Calculated properties

| formula | space group | functional | unit-cell volume [Å³] | number of formula units Z | volume per atom [Å³] |
|---|---|---|---|---|---|
| nickel rhodium arsenide NiRhAs | P4/nmm | r²SCAN | 78.72 | 2 | 13.12 |